Simulation summary

Calculations on Li6MnS4 (P42/nmc) with r2SCAN meta-GGA yield an electron density of states mass of 1.0 m_e, an effective density of conduction states at 300 K of 2.5e+19 per cm³, a distance to the next conduction band of its spin of 0.05 eV, a hole mass of 6.6 m_e, a hole density of states mass of 8.7 m_e and an effective density of valence states at 300 K of 6.4e+20 per cm³.
With r2SCAN + SOC, we obtain for Co4NiIn5 (P4/mmm) a magnetic anisotropy constant of 0.12 MJ/m³ and a magnetic anisotropy energy of 0.029 meV per magnetic atom.
Calculations on Sr4Mg3Zn2 (C2/m) with r2SCAN meta-GGA yield an elastic constant (C46) of -2.8 GPa.
Calculations on Cs2Se2 (Pbam) with r2SCAN+rVV10 yield an energy above hull of 0.0 meV/atom, a cohesive energy of 2.92 eV/atom and a density of 4.75 g/cm³.
Calculations on electrons as charge carriers in wadeite (K2ZrSi3O9) with r2SCAN + SOC yield a Seebeck coefficient at 900 K (doping 1e+18 per cm³) of -740 μV/K, a Seebeck coefficient at 900 K (doping 1e+19 per cm³) of -542 μV/K, a Seebeck coefficient at 900 K (doping 1e+20 per cm³) of -351 μV/K and a Seebeck coefficient at 900 K (doping 1e+21 per cm³) of -191 μV/K.
With r2SCAN meta-GGA, we obtain for YRh2Si2 (P4/nmm) a resistivity times mean free path along worst axis of 24.0 ×10⁻¹⁶ Ω m².
With r2SCAN meta-GGA, we obtain for Na5GaGe2 (P21/m) a volume of 26.1 Å³/atom.
Calculations on beryllium monoxide (F-43m) ((001) biaxial strain, ε = +3%) with HSE06+BSE yield a binding energy of the lowest direct exciton of 0.605 eV, an energy of the lowest bright exciton of 8.297 eV and a refractive index at 589 nm with excitons of 1.830. Experimentally, unstrained BeO (P63mc) has a refractive index of 1.71 (average index). Experimentally, unstrained BeO (wurtzite, P63mc) has an exciton binding energy of 175 meV.